Computed values

- melilite-type Na2LiBe2F7: DFT-HSE06 electronic part of the relative permittivity (εel) 1.75, index of refraction (n) 1.32, n_max − n_min 0.002, reflectance in the transparent region below the gap 0.019, optical polarizability 6.49 Å³ per formula unit